CaIrIn4 (space group Pmma) by r2SCAN → net moment 0.00 μB per atom